Task: estimate the r²SCAN+rVV10 result for Fm-3m Cu(110) on I-42d AgInSe2(110) (remark: this method failed a lab check: work of separation).
Answer: separation work 1.59 J/m2

Task: estimate the r²SCAN+rVV10 result for ferroelectric orthorhombic HfO2 (110) on NbFeSb (110).
Answer: separation work 1.71 J/m2, shortest nearest-neighbour distance across the interface 1.96 Å and interface dipole potential step ΔV -0.98 eV

Task: estimate the r²SCAN+rVV10 result for Sr (10-10) on BaWO4 (112), lattice match 3 (remark: this method failed a lab check: work of separation).
Answer: separation work 0.747 J/m2

Task: estimate the r²SCAN+rVV10 result for PbSe (110) on RbDyS2 (10-14).
Answer: separation work 0.474 J/m2, shortest nearest-neighbour distance across the interface 2.92 Å and interface dipole potential step ΔV 0.691 eV